{"compound": "Y2(SO4)3", "space_group": "R-3c", "method": "r2SCAN", "vibrational frequency with the highest IR intensity [cm⁻¹]": 1117, "integrated molar absorption coefficient of the strongest IR band [km/mol]": 8131, "sum of IR intensities [km/mol]": 15009, "highest infrared-active longitudinal optical mode frequency [cm⁻¹]": 1273}